Calculated properties

tetragonal Sc2Rh4GaGe [P4/mmm, tetragonal] / DFT (r2SCAN) (remark: elastically unstable) / calculated density 9.02 g cm⁻³
monoclinic neodymium aluminum borate (NdAl3(BO3)4) [C2/c, monoclinic] / DFT (r2SCAN) / shear modulus 87.6 GPa / Young's modulus 229 GPa / ν 0.31 / calculated density 4.15 g cm⁻³ / bulk modulus −V(∂P/∂V) 189 GPa / universal elastic anisotropy index 0.57; vs measured: NdAl3(BO3)4 (huntite, R32): density = 4.15 g/cm³ (from lattice constants)